DFT results

DFT (r2SCAN) gives Na2HgPb (F-43m) a net magnetic moment per f.u. of 0.00 μ_B. DFT (PBEsol) predicts that SrCaFe4Ge4 (Cmmm) (remark: another spin order may be lower) has a net moment per formula unit of 4.04 μB. DFT (r2SCAN) predicts that PtGe₂O₆ (P2₁/c) has a net magnetic moment of 0.00 μB per formula unit. DFT (r2SCAN) gives RuPd₂Al₂Pb (P4/mmm) a magnetic moment per formula unit of 0.00 μB. DFT (r2SCAN) predicts that Nd3Si2C2 (Cmmm) (remark: 4f moments left out) has a total magnetic moment of 0.00 μB per formula unit. r2SCAN+rVV10 predicts that NaTl₂Ag₃S₃ (P6₃/mmc) has a total spin moment of 0.00 μB per formula unit. DFT (r2SCAN) predicts that LiCdInO₃ (Imm2) has a total spin moment of 0.00 μB/formula unit. DFT (PBEsol) gives Ti₄MoCu₃ (P4/mmm) (remark: other calculations of this phase find no net moment) a total magnetic moment per formula unit of 1.67 μB. DFT (r2SCAN) gives Fe₃Cu₅ (P2₁/m) a magnetic moment of 8.03 μB/formula unit. LDA (VWN) predicts that CoNiCu₂ (Cmmm) (remark: another spin order may be lower) has a magnetic moment per formula unit of 2.01 μB. WC gives FeNi₆Zn (P4/mmm) a total spin moment of 5.42 μB per formula unit. DFT (r2SCAN) predicts that TiNi6Zn5 (Cmmm) has a magnetic moment of 0.00 μB per formula unit. DFT (r2SCAN) predicts that MgMn₂F₁₀ (C2) (remark: another spin order may be lower) has a magnetic moment per formula unit of 5.99 μB. DFT (PBEsol) predicts that Cr2AlC MAX phase (P63/mmc) has a magnetic moment of 0.00 μB per formula unit. DFT (r2SCAN) gives LiCrF₄ (Cmmm) (remark: the magnetic order is undecided) a total spin moment of 3.0 μB per formula unit. DFT (r2SCAN) predicts that Sc₂Zr₃N₄ (P3̄m1) (remark: the magnetic order is undecided) has a magnetic moment of 0.41 μB per formula unit. PBEsol+SOC gives ZrNbCoSi₂ (I4̄m2) (remark: another spin order may be lower) a magnetic moment of 1.60 μB per formula unit. optB86b-vdW gives Na₂AuP (Cmcm) a magnetic moment per formula unit of 0.00 μB. DFT (r2SCAN) predicts that ScNi₅ (F4̄3m) has a total spin moment per formula unit of 2.27 μB. DFT (LDA) gives CoIr₂ (P3̄m1) (remark: other calculations of this phase find no net moment) a magnetic moment of 1.44 μB/formula unit. DFT (PBE) predicts that MgZr(BO₃)₂ (R3̄) has a magnetic moment of 0.00 μB per formula unit. r2SCAN+rVV10 predicts that KCu₄P₂ (R3̄m) has a net moment of 0.00 μB/formula unit. r2SCAN+rVV10 predicts that Ga₃Se₂S (Cmcm) has a total magnetic moment per formula unit of 0.00 μB. r2SCAN+rVV10 predicts that MnAuSe₂ (Ibam) has a magnetic moment per formula unit of 0.00 μB. DFT (r2SCAN) predicts that Y₂GeP (Cmcm) has a magnetic moment of 0.00 μB/formula unit. hybrid DFT (HSE06) predicts that Cu₃ZnBeO₅ (P4₂mc) has a net magnetic moment of 1.0 μB per formula unit. r2SCAN+rVV10 predicts that RbCu₂TaSe₄ (Ama2) has a total spin moment of 0.00 μB/formula unit. DFT (r2SCAN) gives Mg4HgS5 (I4/m) a total spin moment of 0.00 μB/formula unit. r2SCAN+rVV10 gives C₃₅H₄ (P1̄) a net moment per formula unit of 0.00 μB. DFT (r2SCAN) gives GaZr₄Sn₃Te₄ (P4̄2m) a net magnetic moment of 0.00 μB per formula unit. r2SCAN+U gives LiCu₄FeO₈ (F4̄3m) a total spin moment of 3.00 μB/formula unit. vdW-DF gives NiFe3O6 (Cmmm) (remark: not the ground state; doubtful: the cell isn't fully relaxed) a magnetic moment of 7.33 μB per formula unit.